Calculations on Cs2RhI5 [P4/mmm] with PBEsol+DMFT yield a max. long-lived d moment (PM state) of 0.244 Bohr magnetons, a largest instantaneous d-shell magnetic moment of 1.150 Bohr magnetons and a quasiparticle mass renormalization of 1.165.
With PBEsol+DMFT, we obtain for MnCoPtAl [F-43m] (+1% biaxial strain in the (110) plane) a max. long-lived d moment (PM state) of 3.655 Bohr magnetons and a largest instantaneous d-shell magnetic moment of 3.793 Bohr magnetons.
With PBEsol+DMFT, we obtain for the (100) surface plane of CaFeSn3 [I4mm] (7.1 Å film) (remark: doubtful: the cells may differ in a second way, such as a distortion that only some of them made, so their differences needn't come from the stated change) a max. long-lived d moment (PM state) of 1.910 Bohr magnetons.
With PBEsol+DMFT, we obtain for Li2Cu2CrTe4 [C2/m] a max. long-lived d moment (PM state) of 3.493 Bohr magnetons and a largest instantaneous d-shell magnetic moment of 3.691 Bohr magnetons.
Calculations on the (110) surface plane of VNbO4 [C2/c] (8.8 Å film) with PBEsol+DMFT yield a max. long-lived d moment (PM state) of 1.944 Bohr magnetons and a largest instantaneous d-shell magnetic moment of 2.154 Bohr magnetons.
With PBEsol+DMFT, we obtain for FeNi6Ge [P4/mmm] a max. long-lived d moment (PM state) of 2.599 Bohr magnetons and a largest instantaneous d-shell magnetic moment of 2.805 Bohr magnetons.
With PBEsol+DMFT, we obtain for Ti6ZnSn [P4/mmm] (-1.5% biaxial strain in the (001) plane) a max. long-lived d moment (PM state) of 0.249 Bohr magnetons, a largest instantaneous d-shell magnetic moment of 1.709 Bohr magnetons and a quasiparticle mass renormalization of 1.289.
With PBEsol+DMFT, we obtain for anti-CdI2-type Ti2O a max. long-lived d moment (PM state) of 0.063 Bohr magnetons, a largest instantaneous d-shell magnetic moment of 1.575 Bohr magnetons and a quasiparticle mass renormalization of 1.218.
Calculations on Ti6CSb2 [Fm-3m] with PBEsol+DMFT yield a max. long-lived d moment (PM state) of 0.243 Bohr magnetons, a largest instantaneous d-shell magnetic moment of 1.656 Bohr magnetons and a quasiparticle mass renormalization of 1.321.
Calculations on CoBa2I6 [C2/m] with PBEsol+DMFT yield a max. long-lived d moment (PM state) of 2.967 Bohr magnetons and a largest instantaneous d-shell magnetic moment of 2.977 Bohr magnetons.
With PBEsol+DMFT, we obtain for RhCo2Ru2Al5 [P4/mmm] a max. long-lived d moment (PM state) of 0.132 Bohr magnetons, a largest instantaneous d-shell magnetic moment of 1.374 Bohr magnetons and a quasiparticle mass renormalization of 1.233.
With PBEsol+DMFT, we obtain for Ta2Fe3Co [P63/mmc] a max. long-lived d moment (PM state) of 0.588 Bohr magnetons, a largest instantaneous d-shell magnetic moment of 1.877 Bohr magnetons and a quasiparticle mass renormalization of 1.600.
Calculations on CoRu5Sn6 [C2/m] (-2.4% biaxial strain in the (001) plane) with PBEsol+DMFT yield a max. long-lived d moment (PM state) of 0.894 Bohr magnetons, a largest instantaneous d-shell magnetic moment of 1.545 Bohr magnetons and a quasiparticle mass renormalization of 1.734.
Calculations on a neutral Mo vacancy (site 1 of 2) in WMo4N5 [P-6m2] (40-atom cell) with PBEsol+DMFT yield a max. long-lived d moment (PM state) of 0.150 Bohr magnetons and a largest instantaneous d-shell magnetic moment of 1.737 Bohr magnetons.
With PBEsol+DMFT, we obtain for Fe2B [I4/mcm] (at 1.5 GPa) a max. long-lived d moment (PM state) of 0.847 Bohr magnetons, a largest instantaneous d-shell magnetic moment of 1.920 Bohr magnetons and a quasiparticle mass renormalization of 2.088.
With PBEsol+DMFT, we obtain for SrV2O6 [P-31m] a max. long-lived d moment (PM state) of 0.000 Bohr magnetons and a largest instantaneous d-shell magnetic moment of 1.433 Bohr magnetons.